Calculated properties

Compound & Symmetry & Case & Theory & Remark & Result \\
\hline
Ti2AlC MAX phase & P63/mmc & - & r2SCAN-L & - & magnetization M 0.00 μB per atom \\
Bi(0001)/Ta2O5(110) (B-type pentoxide type) & - & - & r2SCAN+rVV10 & this method failed a lab check: a work of adhesion's change between two substrates & interfacial cleavage energy 0.420 J m-2; adhesion work (no more than twice the surface energy of the metal) 0.418 J m-2; Young–Dupré contact angle 69.9 deg \\
VRh3(110)/Lu2Sn2O7(110) interface & - & - & r2SCAN+rVV10 with HSE06 band edges & this method failed a lab check: a barrier's change between two metals on one substrate & n-type Schottky barrier 1.57 eV; p-type Schottky barrier 2.88 eV \\
TcMoHf & Imma, #74 & (0 1 1) surface & r2SCAN & - & γ_surf 2.93 J m-2 \\
Mo4W5V & P4/mmm, #123 & - & r2SCAN & - & computed bandgap energy 0.00 eV \\
Ga2Ti6O & Fm-3m, #225 & - & PBEsol+DMFT & - & largest screened d-shell local moment in the paramagnetic phase 0.124 μB; max. d-shell μ_inst 1.644 μB \\
glassy SiN0.538 (2.403 g/cm3) & - & - & r2SCAN+rVV10 & a learned potential made the glass & 300 K min. thermal conductivity (Cahill-Pohl) 1.2 W/(m K); high-temperature k_min from the Cahill model 1.6 W/(m K); longitudinal elastic wave speed 8.23 km s⁻¹; shear-wave velocity V_S 5.02 km s⁻¹ \\
Fe3Yb2Si5 & P4/mnc, #128 & - & r2SCAN & - & magnetisation μ_0M 0.054 T; spin polarization at the Fermi level 3 % \\
ScRhIrZn & Pmmm & - & r2SCAN & - & real part of the dielectric function at 633 nm 4.7; Im(ε) at 633 nm 19 \\
Ni3GeH & Pm-3m, #221 & - & r2SCAN+rVV10 & - & bulk elastic modulus 215 GPa \\
IrSiS & P21/c, #14 & T = 300 K & r2SCAN & - & 50% thermal conductivity accumulation frequency at 100 nm grain size 89 cm^-1; 90% thermal conductivity accumulation frequency at 100 nm grain size 143 cm^-1 \\
glassy TiO2 & - & electrons trapped by the film itself, ⟨…⟩ over sites & HSE06 & this method missed its lab check; a learned potential made the glass & vertical defect level above E_v, charge state -1 to 0 2.59 eV; vertical transition level (-1 → 0), depth below the conduction band minimum 1.65 eV; vertical defect level above E_v, charge state -2 to -1 3.38 eV; vertical transition level (-2 → -1), depth below the conduction band minimum 0.86 eV \\
Ca4In3 & R-3m & - & r2SCAN & - & volume-normalised absorption cross-section of a small spherical particle in water over 400–700 nm 28 μm²/μm³; volume-normalised absorption cross-section of a small spherical particle in water over 700–1350 nm 5.4 μm²/μm³ \\
AlCu2 & P-3m1, #164 & - & r2SCAN & - & interband ε_2 at 3 eV 16; interband ε_2 at 5 eV 6.4 \\
In2AuAg & P-3m1, #164 & - & r2SCAN & - & resistivity–mean free path product in the basal plane 8.921 10⁻¹⁶ Ω m² \\
MoSi2N4 on HfNCl & - & - & r2SCAN+rVV10 & - & areal binding energy 17.48 meV/Å^2; interlayer distance d 3.251 Å; potential step due to the interface dipole 0.057 eV \\